- ZrNb5C6 (C2/m, monoclinic): r2SCAN unit cell volume 276.2 Å³, number of atoms in the cell 24
- TaCu3Al2 (P63/mmc): HSE06 volume of the unit cell (Z = 2) 166.1 Å³
- InAlN2 (Pna2_1, orthorhombic): PBE cell volume V 210.9 Å³, number of formula units Z 4
- PdNiGe (P4/nmm, tetragonal): vdW-DF2 conventional cell volume 92.09 Å³, number of atoms in the cell 6, volume per atom 15.35 Å³
- ScGe2 (Cmcm, orthorhombic): HSE06 cell volume (12 atoms) 219.4 Å³, volume per atom 18.28 Å³
- Mg6CdS7 (R-3m, rhombohedral): PBE unit cell volume (hexagonal axes, Z = 3) 767.1 Å³
- Hf2Nb3CN4 (Cm, monoclinic): PBEsol unit cell volume (Z = 2) 219.9 Å³
- Ge2SSeTe2 (P3m1, trigonal): HSE06+D3(BJ) cell volume V 271.2 Å³, number of formula units Z 2
- CoNi2Zn (P4/mmm, tetragonal): PBEsol cell volume V 43.96 Å³, number of formula units Z 1, volume per atom 10.99 Å³
- BiAlO3 (R-3, rhombohedral): MACE-MPA-0+D3(BJ) (machine-learned potential) (remark: doubtful: it relaxed to a cell whose proportions differ from the given one's by over 8%) conventional cell volume (hexagonal axes, 30 atoms) 418.3 Å³
- Be2SeS (P-4m2, tetragonal): PBE volume of the conventional unit cell 63.81 Å³, number of formula units Z 1
- In2SiS5 (P2_1, monoclinic): r²SCAN+rVV10 volume of the unit cell (Z = 2) 382.6 Å³
- BaCo2CN (Fmmm, orthorhombic): MACE-MPA-0 (machine-learned potential) unit cell volume 684.8 Å³, number of atoms in the cell 40
- ZnY2 (P4/mmm, tetragonal): r2SCAN cell volume 158.3 Å³, number of atoms in the cell 6
- BeZnSn2As4 (I-42m, tetragonal): r2SCAN unit-cell volume (Z = 2) 379.7 Å³
- Mo2W2ReS9Te (Cm): r²SCAN+D3(BJ) unit cell volume (30 atoms) 566.2 Å³